Simulation summary

MnRhCoGe (F-43m) by r2SCAN => magnetic moment 5.05 μB/formula unit
MnNiO8Te2 (#164) by HSE06 (remark: doubtful: the run may have ended in a false, metastable or unconverged electronic or spin state; another spin order may be lower) => magnetic moment 3.0 μB/formula unit
Li2Se3Ti (#12) by r2SCAN+rVV10 => magnetic moment 0.00 μB/formula unit
CoPt7 (#225) by PBEsol+SOC (remark: doubtful) => magnetic moment 3.65 μB/formula unit
Ra3In2O5I2 (I4/mmm) by r2SCAN+rVV10 => magnetic moment 0.00 μB/formula unit
Co2La3O7 (#44) by r2SCAN+U (remark: the magnetic order is undecided) => magnetic moment 5.00 μB/formula unit
Ag2BaS2 (#139) by r2SCAN => magnetic moment 0.00 μB/formula unit
Ac3BiTe6 (R-3c) by r2SCAN+D4 => magnetic moment 0.00 μB/formula unit
CaCl6Li2Mg (#15) by r2SCAN => magnetic moment 0.00 μB/formula unit
GePtV6 (#200) by r2SCAN => magnetic moment 0.00 μB/formula unit
Fe4MnPd15 (#123) by r2SCAN => magnetic moment 22.55 μB/formula unit
SrTa2O6 (strontium metatantalate) (#162) by r2SCAN => magnetic moment 0.00 μB/formula unit
CrTiHfN3 (Imm2) by r2SCAN+rVV10 (remark: another spin order may be lower) => magnetic moment 2.28 μB/formula unit
Bi2Ra2Zn (#72) by r2SCAN+rVV10 => magnetic moment 0.00 μB/formula unit
Fe3S3SeV (#9) by r2SCAN+D4 => magnetic moment 0.00 μB/formula unit
IrMoNbRu (#216) by WC (remark: doubtful: the smearing may have much effect on the result) => magnetic moment 0.00 μB/formula unit